Computed values

Formula  Space group  Functional  Heat of formation [eV per atom]
Ba4Te3O  Pm-3m  PBEsol  -1.7